We ran PET-OMat-S (machine-learned potential) on CaIn2 (space group P63/mmc) and found that its unit cell volume (6 atoms) is 166.9 Å³.
We ran r²SCAN+D3(BJ) on SbPS (space group P4/nmm, tetragonal) and found that its unit-cell volume (6 atoms) is 117.3 Å³ and its volume per atom is 19.56 Å³.
When TiSnSSe₃ (space group P3m1, trigonal) is calculated with SevenNet-l3i5+D3(BJ) (machine-learned potential), the unit-cell volume (Z = 1) is 135.3 Å³ and the volume per atom is 22.55 Å³.
We ran DFT (r2SCAN) on BaRhPdAl₅ (space group Imm2, orthorhombic) and found that its volume of the unit cell (16 atoms) is 316.8 Å³ and its volume per atom is 19.80 Å³.
When NiMnSn2O6 (space group R-3) is calculated with r²SCAN+U, the volume of the conventional unit cell (hexagonal axes, Z = 6) is 697.8 Å³.
When PtNiGeSi (space group Pmc21) is calculated with DFT (PBE), the unit-cell volume is 116.7 Å³ and the number of formula units Z is 2.
We ran DFT (PBEsol) on ScCuSe₂ (space group P-3m1, trigonal) and found that its unit cell volume (4 atoms) is 74.04 Å³ and its volume per atom is 18.51 Å³.
When Mg3CdPbSeTe4 (space group Cm) is calculated with DFT (r2SCAN), the volume of the unit cell (Z = 2) is 700.6 Å³.
When TlH₅P₂O₈ (space group C2/c, monoclinic) is calculated with DFT (r2SCAN), the unit-cell volume (64 atoms) is 744.3 Å³.
We ran r²SCAN+rVV10 on C₁₆H₈Fe₃N₂O₈S₂ (space group P-1, triclinic) and found that its unit cell volume is 974.2 Å³ and its number of formula units Z is 2.
We ran DFT (PBEsol) on Rb2TiF5 (space group P4/mmm) and found that its unit cell volume (8 atoms) is 152.7 Å³ and its volume per atom is 19.09 Å³.
When RuRh₃ (space group I4/mmm, tetragonal) is calculated with DFT (PBEsol), the unit-cell volume is 215.3 Å³, the number of atoms in the cell is 16 and the volume per atom is 13.45 Å³.
We ran hybrid DFT (HSE06) on ZnInAl₂As₃Se (space group Pmm2, orthorhombic) and found that its cell volume is 194.2 Å³, its number of formula units Z is 1 and its volume per atom is 24.27 Å³.
When BaAl₄Se₇ (space group Pc, monoclinic) is calculated with RPBE, the unit cell volume (Z = 2) is 698.4 Å³.
We ran DFT (r2SCAN) on NaAuIn₂ (space group Cmcm, orthorhombic) and found that its conventional cell volume (Z = 4) is 369.6 Å³.
When CsRbSrSe₂O₈ (space group R3m, rhombohedral) is calculated with SevenNet-l3i5 (machine-learned potential), the cell volume (hexagonal axes) is 708.6 Å³ and the number of atoms in the cell is 39.
When Co₃C (space group R-3c, rhombohedral) is calculated with PET-OMat-S (machine-learned potential), the unit cell volume (hexagonal axes, 24 atoms) is 231.2 Å³.
We ran DFT (r2SCAN) on YPaO₄ (space group I4₁/amd, tetragonal) and found that its unit-cell volume is 308.6 Å³ and its number of formula units Z is 4.
We ran DFT (r2SCAN) on RbNa₂CoO₂ (space group I4/mmm, tetragonal) and found that its unit cell volume is 203.4 Å³ and its number of atoms in the cell is 12.
When Cs₂WO₂F₄ (space group C2/m, monoclinic) is calculated with DFT (r2SCAN), the conventional cell volume (18 atoms) is 344.3 Å³ and the volume per atom is 19.13 Å³.
When SrLi6Zn4 (space group P-6m2) is calculated with DFT (r2SCAN), the unit cell volume is 213.6 Å³ and the number of formula units Z is 1.
We ran DFT (PBE) on LaAl (space group Cmcm, orthorhombic) and found that its volume of the unit cell (8 atoms) is 235.8 Å³.
We ran HISS on Ta₆WPd (space group I4/mmm, tetragonal) and found that its cell volume V is 276.6 Å³ and its number of atoms in the cell is 16.
When anti-K2NiF4-type Ca₄As₂O is calculated with DFT (PBEsol), the unit cell volume is 310.6 Å³ and the number of atoms in the cell is 14.